Simulation summary

| Compound | Symmetry | System | Method | Result |
|---|---|---|---|---|
| orthorhombic Al2STe2 | Imm2, #44 | - | HSE06 | lowest optical phonon at the zone centre (negative if imaginary) 77.01 cm⁻¹ |
| cubic LiScCuAl | F-43m, #216 | in the LiScAuAl lattice | HSE06 | lowest optical phonon at the zone centre (negative if imaginary) 167.6 cm⁻¹ |
| Ba3W2O9(01-12) (R-3c)/ZnTe(110) (F-43m) heterojunction | - | - | r2SCAN+rVV10 with HSE06 band edges | valence offset (film less substrate) -2.90 eV; conduction offset (film less substrate) -0.0118 eV |
| orthorhombic Sr2PdGa3 | Pmm2, #25 | - | r2SCAN | unscreened plasma energy of free electrons 4.29 eV; least unscreened plasma energy over polarisations 3.46 eV; lowest plasmon 11.25 eV; plasmonic quality −ε1/ε2 at 633 nm 0.40; sunlight absorbed by an opaque piece 41 %; daylight through a 10 nm film 41 % |